compound; symmetry; theory; result; measured
Au4HgIn3; Pmm2, #25; r2SCAN+rVV10; "density 13.45 g/cm³; E_compound − E_competing phases 18 meV per atom; cohesive energy per atom 3.18 eV per atom; DOS at the Fermi level 0.31 per eV per atom"; -
YNiBO4; P-3m1; r2SCAN+U; "density 5.33 g/cm³; E_compound − E_competing phases 337 meV per atom"; -
Nb6Si; C2/m, #12; DFT-r2SCAN; "density 7.91 g/cm³; E_compound − E_competing phases 52 meV per atom; cohesive energy per atom 6.41 eV per atom; DOS at the Fermi level 0.86 per eV per atom"; -
GaTe; R3m, #160; vdW-DF3-opt2; "density 5.37 g/cm³; E_compound − E_competing phases 7 meV per atom"; GaTe (monoclinic, C2/m): density = 5.44 g/cm³